Computed values

With r2SCAN, we obtain for Cu8SeS5 in F-43m a unit cell volume of 929.6 Å³ and a number of formula units Z of 4.